Task: estimate the HSE06+SOC result for Bi₂ZnBa (I4/mmm).
Answer: thermoelectric power of the undoped crystal at 300 K with density-of-states scattering 41 μV/K, thermoelectric power of the undoped crystal at 600 K with density-of-states scattering 25 μV/K and thermoelectric power of the undoped crystal at 900 K with density-of-states scattering -6 μV/K

Q: What does HSE06+SOC give for AuLa₂P₂O (C2/m)?
A: The thermoelectric power of the undoped crystal at 300 K with density-of-states scattering is -34 μV/K, the thermoelectric power of the undoped crystal at 600 K with density-of-states scattering is 56 μV/K and the thermoelectric power of the undoped crystal at 900 K with density-of-states scattering is 81 μV/K.

Q: What does r2SCAN+SOC give for HoLiGe (P6̄2m) (remark: The undoped crystal's own electrons and holes change the coefficient by 10 μV/K or more up to 10²⁰ per cm³ at 300 K, up to 10²⁰ at 600 K and up to 10²¹ at 900 K, and the second set's often at heavier doping and lower temperature too. Those values, of which some even have their sign reversed, hang on the overlap, and on giving electrons and holes the same relaxation time. r2SCAN can close a real gap. In the DFT code and without spin-orbit coupling, HSE06 gives these bands no gap)?
A: The thermoelectric power of the undoped crystal at 300 K with density-of-states scattering is -61 μV/K, the thermoelectric power of the undoped crystal at 600 K with density-of-states scattering is -60 μV/K and the thermoelectric power of the undoped crystal at 900 K with density-of-states scattering is -52 μV/K.

Q: What does r2SCAN+SOC give for HfSc₂S₅ (Cmcm)?
A: The thermoelectric power of the undoped crystal at 900 K with density-of-states scattering is 842 μV/K.

Task: estimate the r2SCAN+SOC result for TiMgN₂ (R3̄m) (remark: The undoped crystal's own electrons and holes change the coefficient by 10 μV/K or more up to 10¹⁸ per cm³ at 600 K and up to 10¹⁹ at 900 K, and the second set's often at heavier doping and lower temperature too. Those values hang on the gap, and on giving electrons and holes the same relaxation time. r2SCAN usually makes a gap too narrow. HSE06 gives these bands a gap of 1.27 eV).
Answer: thermoelectric power of the undoped crystal at 300 K with density-of-states scattering 262 μV/K, thermoelectric power of the undoped crystal at 600 K with density-of-states scattering 78 μV/K and thermoelectric power of the undoped crystal at 900 K with density-of-states scattering 4 μV/K

Task: estimate the HSE06+SOC result for ScCuSrSe₂S (Cmcm).
Answer: thermoelectric power of the undoped crystal at 900 K with density-of-states scattering -358 μV/K

Task: estimate the r2SCAN+SOC result for Se₂S (C2).
Answer: thermoelectric power of the undoped crystal at 900 K with density-of-states scattering -237 μV/K

Q: What does r2SCAN+SOC give for Bi₄La₂O₉ (C2)?
A: The thermoelectric power of the undoped crystal at 900 K with density-of-states scattering is -383 μV/K.

Task: estimate the r2SCAN+SOC result for copper indium disulfide (Pna2₁) (remark: The undoped crystal's own electrons and holes change the coefficient by 10 μV/K or more up to 10¹⁹ per cm³ at 600 K and up to 10²⁰ at 900 K, and the second set's often at heavier doping and lower temperature too. Those values, of which some even have their sign reversed, hang on the gap, and on giving electrons and holes the same relaxation time. r2SCAN usually makes a gap too narrow. HSE06 gives these bands a gap of 1.21 eV).
Answer: thermoelectric power of the undoped crystal at 300 K with density-of-states scattering -600 μV/K, thermoelectric power of the undoped crystal at 600 K with density-of-states scattering -276 μV/K and thermoelectric power of the undoped crystal at 900 K with density-of-states scattering -174 μV/K

Task: estimate the r2SCAN+SOC result for CsHgBr3 (P3121).
Answer: thermoelectric power of the undoped crystal at 900 K with density-of-states scattering -865 μV/K

Task: estimate the r2SCAN+SOC result for PtCa₂O₄ (Cmmm).
Answer: thermoelectric power of the undoped crystal at 900 K with density-of-states scattering 274 μV/K

Task: estimate the r2SCAN+SOC result for B2 RuHf (remark: The undoped crystal's own electrons and holes change the coefficient by 10 μV/K or more up to 10²¹ per cm³ at 300 K, up to 10²¹ at 600 K and up to 10²¹ at 900 K, and the second set's often at heavier doping and lower temperature too. Those values hang on the overlap, and on giving electrons and holes the same relaxation time).
Answer: thermoelectric power of the undoped crystal at 300 K with density-of-states scattering 4 μV/K, thermoelectric power of the undoped crystal at 600 K with density-of-states scattering 11 μV/K and thermoelectric power of the undoped crystal at 900 K with density-of-states scattering 19 μV/K

Task: estimate the HSE06+SOC result for BaTe3 (P-421m).
Answer: thermoelectric power of the undoped crystal at 900 K with density-of-states scattering -691 μV/K

Task: estimate the HSE06+SOC result for AgCaAs (P6̄2m).
Answer: thermoelectric power of the undoped crystal at 300 K with density-of-states scattering -60 μV/K, thermoelectric power of the undoped crystal at 600 K with density-of-states scattering -64 μV/K and thermoelectric power of the undoped crystal at 900 K with density-of-states scattering -55 μV/K

Task: estimate the HSE06+SOC result for Ir₂CaP₂ (P3₂21).
Answer: thermoelectric power of the undoped crystal at 300 K with density-of-states scattering -110 μV/K, thermoelectric power of the undoped crystal at 600 K with density-of-states scattering -120 μV/K and thermoelectric power of the undoped crystal at 900 K with density-of-states scattering -109 μV/K

Q: What does HSE06+SOC give for Ge4Se3S (Pmn21)?
A: The thermoelectric power of the undoped crystal at 600 K with density-of-states scattering is -153 μV/K and the thermoelectric power of the undoped crystal at 900 K with density-of-states scattering is -65 μV/K.

Task: estimate the HSE06+SOC result for Ta₂ZnN₄ (Fd3̄m).
Answer: thermoelectric power of the undoped crystal at 600 K with density-of-states scattering -820 μV/K and thermoelectric power of the undoped crystal at 900 K with density-of-states scattering -598 μV/K

Task: estimate the r2SCAN+SOC result for Sb₈Te₉ (R3̄m) (remark: The undoped crystal's own electrons and holes change the coefficient by 10 μV/K or more up to 10¹⁹ per cm³ at 300 K, up to 10²⁰ at 600 K and up to 10²⁰ at 900 K, and the second set's often at heavier doping and lower temperature too. Those values, of which some even have their sign reversed, hang on the overlap, and on giving electrons and holes the same relaxation time. r2SCAN can close a real gap. HSE06 gives these bands no gap).
Answer: thermoelectric power of the undoped crystal at 300 K with density-of-states scattering 0 μV/K and thermoelectric power of the undoped crystal at 600 K with density-of-states scattering -25 μV/K

Q: What does r2SCAN+SOC give for Bi₂LuO₄I (P4/mmm)?
A: The thermoelectric power of the undoped crystal at 900 K with density-of-states scattering is -740 μV/K.

Task: estimate the r2SCAN+SOC result for orthorhombic SrPbO3 (Pnma) (remark: The undoped crystal's own electrons and holes change the coefficient by 10 μV/K or more up to 10¹⁹ per cm³ at 900 K, and the second set's often at heavier doping and lower temperature too. Those values hang on the gap, and on giving electrons and holes the same relaxation time. r2SCAN usually makes a gap too narrow).
Answer: thermoelectric power of the undoped crystal at 600 K with density-of-states scattering -824 μV/K and thermoelectric power of the undoped crystal at 900 K with density-of-states scattering -563 μV/K

Q: What does HSE06+SOC give for RuSi₂ (Cmce)?
A: The thermoelectric power of the undoped crystal at 600 K with density-of-states scattering is 932 μV/K and the thermoelectric power of the undoped crystal at 900 K with density-of-states scattering is 617 μV/K.

Task: estimate the r2SCAN+SOC result for full-Heusler Pd₂YSb (remark: The undoped crystal's own electrons and holes change the coefficient by 10 μV/K or more up to 10²¹ per cm³ at 300 K, up to 10²¹ at 600 K and up to 10²¹ at 900 K, and the second set's often at heavier doping and lower temperature too. Those values, of which some even have their sign reversed, hang on the overlap, and on giving electrons and holes the same relaxation time. HSE06 gives these bands no gap).
Answer: thermoelectric power of the undoped crystal at 300 K with density-of-states scattering -14 μV/K, thermoelectric power of the undoped crystal at 600 K with density-of-states scattering -21 μV/K and thermoelectric power of the undoped crystal at 900 K with density-of-states scattering -25 μV/K

Task: estimate the HSE06+SOC result for AgHg2InS4 (Cm).
Answer: thermoelectric power of the undoped crystal at 600 K with density-of-states scattering -563 μV/K and thermoelectric power of the undoped crystal at 900 K with density-of-states scattering -367 μV/K

Task: estimate the HSE06+SOC result for Ti₂TeSe₆ (C2/m).
Answer: thermoelectric power of the undoped crystal at 300 K with density-of-states scattering 437 μV/K, thermoelectric power of the undoped crystal at 600 K with density-of-states scattering 274 μV/K and thermoelectric power of the undoped crystal at 900 K with density-of-states scattering 205 μV/K